We ran DFT (PBE) on rock-salt vanadium(IV) carbide in Fm-3m, cubic and found that its volume of the conventional unit cell is 72.15 Å³ and its number of formula units Z is 4.
We ran r2SCAN meta-GGA on C2 Cu1 Ni2 in P-3m1, trigonal and found that its volume of the conventional unit cell is 47.00 Å³ and its number of atoms in the cell is 5.
We ran MACE-MPA-0+D3(BJ) (machine-learned potential) on BaPbTi2O6 in Amm2 and found that its unit-cell volume is 257.9 Å³ and its number of atoms in the cell is 20.
When C16 Ca1 La3 Y4 in I4mm, tetragonal is calculated with PET-OMAD-S (machine-learned potential), the unit cell volume (48 atoms) is 714.5 Å³.
When chalcopyrite CGSe in I-42d, tetragonal is calculated with SevenNet-0 (machine-learned potential), the volume of the conventional unit cell is 361.8 Å³ and the number of formula units Z is 4.
When HfTiS4 in I-4m2 is calculated with r2SCAN meta-GGA, the unit cell volume (12 atoms) is 262.1 Å³.
When Pd7 Ti1 in I4/mmm, tetragonal is calculated with r2SCAN meta-GGA, the conventional cell volume (16 atoms) is 237.7 Å³.
We ran DFT (PBE) on elpasolite Cs2KBiF6 and found that its unit cell volume is 932.8 Å³ and its number of formula units Z is 4.
When Ga2ScAlO6 in R3 is calculated with HSE06 hybrid DFT, the cell volume V (hexagonal axes, Z = 3) is 296.5 Å³.
When La1 Mg1 Ni1 in Pnma, orthorhombic is calculated with DFT (PBE), the cell volume is 268.8 Å³ and the number of formula units Z is 4.
We ran DFT-LDA on Cd1 Cu2 Sb2 Sr1 in P-3m1, trigonal and found that its unit-cell volume (6 atoms) is 128.0 Å³.
When Nb3 Ru3 V2 in Amm2, orthorhombic is calculated with r2SCAN meta-GGA, the unit-cell volume (Z = 2) is 241.9 Å³.
When Pd3 W1 in P6_3/mmc, hexagonal is calculated with HSEsol, the unit cell volume (8 atoms) is 115.1 Å³.
We ran r2SCAN meta-GGA on B14 Ta3 Zr2 in Amm2, orthorhombic and found that its unit cell volume is 342.0 Å³ and its number of atoms in the cell is 38.
When Er3Co6Al2 in Im-3m is calculated with DFT (PBE), the conventional cell volume (44 atoms) is 689.5 Å³ and the volume per atom is 15.67 Å³.
When MgLu2Ge2 in P4/mbm is calculated with PET-OMAD-S (machine-learned potential), the volume of the conventional unit cell is 205.1 Å³, the number of formula units Z is 2 and the volume per atom is 20.51 Å³.
When rutile-type nickelous fluoride is calculated with r²SCAN+U, the unit cell volume is 66.78 Å³, the number of formula units Z is 2 and the volume per atom is 11.13 Å³.
When Cu2 Na1 in Fd-3m, cubic is calculated with r2SCAN meta-GGA, the cell volume is 368.0 Å³ and the number of formula units Z is 8.
We ran r²SCAN+U on rutile copper difluoride in P4_2/mnm, tetragonal and found that its volume of the unit cell is 67.08 Å³ and its number of formula units Z is 2.
When MnPbS2 in C2/m is calculated with PET-OMat-S (machine-learned potential), the unit cell volume is 174.9 Å³ and the number of formula units Z is 2.
When Pb14 Si1 Sn1 in R3m, rhombohedral is calculated with PET-MAD-S 1.6 (machine-learned potential), the volume of the unit cell (hexagonal axes) is 1898 Å³ and the number of formula units Z is 3.
When F6 Li1 Rb2 Y1 in Fm-3m, cubic is calculated with DFT-LDA, the volume of the unit cell is 572.0 Å³ and the number of formula units Z is 4.
When La2Zn4Al3Si in P-4m2 is calculated with r2SCAN meta-GGA, the unit cell volume (Z = 1) is 195.8 Å³.
When Ag3 O2 Rb1 in Cccm, orthorhombic is calculated with r2SCAN meta-GGA, the unit cell volume is 559.4 Å³ and the number of formula units Z is 4.